{"compound": "HfTi₂Ni₄Sb₄", "space_group": "I-42m", "method": "DFT (r2SCAN)", "shear modulus [GPa]": 69.0, "tensile modulus [GPa]": 175, "Poisson's ratio (μ)": 0.27, "calculated density [g cm⁻³]": 8.00, "K [GPa]": 124, "universal anisotropy": 0.01}
{"compound": "PbSc₃N₂", "space_group": "P6₃/mmc", "method": "DFT (r2SCAN)", "shear modulus [GPa]": 91, "tensile modulus [GPa]": 221}
{"compound": "Pt₅ZnGa₂", "space_group": "Cmmm", "method": "DFT (r2SCAN)", "shear modulus [GPa]": 78, "tensile modulus [GPa]": 209}
{"compound": "Cu₂WO₄", "space_group": "I4₁/amd", "method": "r2SCAN+U", "shear modulus [GPa]": 10, "tensile modulus [GPa]": 27}
{"compound": "Sc3Ru2Zn", "space_group": "P-3m1", "method": "DFT (r2SCAN)", "shear modulus [GPa]": 51.1, "tensile modulus [GPa]": 135, "Poisson's ratio (μ)": 0.32, "calculated density [g cm⁻³]": 6.61, "K [GPa]": 127, "universal anisotropy": 0.11}
{"compound": "BiNi₂FeO₆", "space_group": "R3", "method": "r2SCAN+U", "shear modulus [GPa]": 80.1, "tensile modulus [GPa]": 209, "Poisson's ratio (μ)": 0.31, "calculated density [g cm⁻³]": 7.23, "K [GPa]": 179, "universal anisotropy": 0.05}
{"compound": "TbGaF₄", "space_group": "Cm", "method": "DFT (r2SCAN)", "shear modulus [GPa]": 20, "tensile modulus [GPa]": 53}
{"compound": "YCu₄Al", "space_group": "Cmmm", "method": "DFT (r2SCAN)", "shear modulus [GPa]": 55.4, "tensile modulus [GPa]": 144, "Poisson's ratio (μ)": 0.30, "calculated density [g cm⁻³]": 6.80, "K [GPa]": 118, "universal anisotropy": 0.06}